Computed values

| formula | space group | case | theory | result |
|---|---|---|---|---|
| NdSe2 (neodymium diselenide) | P4/nmm, no. 129 | - | DFT-r2SCAN | ε1 at 633 nm 1.8; dielectric loss factor ε″ at 633 nm wavelength 1.9 |
| AgSrO2 | P4/mmm, no. 123 | +1.6% uniaxial strain along [001] | DFT (LDA) | V/N 14.3 Å³ per atom |
| Ag2SiS3 | Cmc21, no. 36 | - | DFT-r2SCAN | ΔE(VB1–VB2) 0.17 eV |
| CeKGeS4 | P21, no. 4 | - | r2SCAN+rVV10 | calculated Eg^dir 0.97 eV |
| Sc6RhBi2 | P-62m | - | DFT-r2SCAN | molecular-field ordering temperature 270 K; Curie–Weiss temperature 270 K; spin-wave bandwidth 201 meV |
| Sn2CoBr6 | C2/c, no. 15 | - | r2SCAN+U+rVV10 | energy above the ground-state hull 68 meV per atom; mass density 4.37 g/cm3; spin-orbit-corrected formation energy per atom -0.705 eV/atom |
| Pt2RhCo5 | I4mm, no. 107 | - | DFT-r2SCAN | enthalpy of formation -0.07 eV/atom |
| Sn2AuFr | Cmcm, no. 63 | - | DFT-r2SCAN | Au 5d partial density of states at the Fermi level per eV per Au atom 0.040; Sn 5s partial density of states at the Fermi level per eV per Sn atom 0.011; Sn 5p partial density of states at the Fermi level per eV per Sn atom 0.28 |
| SnGe2TeSe2 | Cmc21, no. 36 | - | r2SCAN+rVV10 | tin electric field gradient (Vzz) 5.98 ×10²¹ V/m²; tin electric field gradient (EFG) asymmetry parameter 0.25; germanium electric field gradient (Vzz) -4.50 ×10²¹ V/m²; germanium electric field gradient (EFG) asymmetry parameter 0.52; Ge NQCC (absolute value) 21.3 MHz; highest NQR transition frequency for Ge 3.47 MHz |
| hexagonal WS2(0001) with a trigonal GaPO4(0001) overlayer | - | - | r2SCAN+rVV10 | work of separation W_sep 0.0200 J m⁻²; shortest film–substrate distance 2.57 angstrom; interface dipole 1.18 eV |
| ordered Cs0.25Rb0.75IrTaO6 | C2, no. 5 | - | DFT-HSE06 | calculated Eg^dir 1.70 eV |
| Sn2Ba2S5 | C2/m, no. 12 | - | r2SCAN+rVV10 | mean Ba Bader volume 28.2 Å^3; mean Sn Bader volume 20.4 Å^3; mean S Bader volume 31.3 Å^3 |